Computed values

r²SCAN+rVV10 run on In2Ta3Se6 (space group No. 187) finished: In 5s orbital occupancy per atom = 1.6, centre of gravity of the occupied In 5s states with respect to the Fermi energy = -4.18 eV, In 5p orbital occupancy per atom = 1.3, Ta 5d orbital occupancy per atom = 4.0, centre of gravity of the occupied Ta 5d states with respect to the Fermi energy = -2.84 eV, Se 4p orbital occupancy per atom = 4.4
r²SCAN+U+rVV10 run on TlZnCrCl6 (space group P312) finished: Tl 6s orbital occupancy per atom = 2.0, mean energy of the filled thallium 6s states measured from the valence band edge = -2.77 eV, Tl 6p orbital occupancy per atom = 0.7, Zn 3d orbital occupancy per atom = 10, mean energy of the filled zinc 3d states measured from the valence band edge = -5.33 eV, Cr 3d orbital occupancy per atom = 4.4
r²SCAN+rVV10 run on Au3Sn2Bi2 (space group No. 12) finished: Bi 6s orbital occupancy per atom = 1.9, centre of gravity of the occupied Bi 6s states with respect to the Fermi energy = -11.01 eV, Bi 6p orbital occupancy per atom = 3.2, centre of gravity of the occupied Bi 6p states with respect to the Fermi energy = -3.02 eV
DFT (r2SCAN) run on SrTb2S4 (space group Pnma) finished: Tb 5d orbital occupancy per atom = 1.8, S 3p orbital occupancy per atom = 4.9, mean energy of the filled sulfur 3p states measured from the valence band edge = -1.80 eV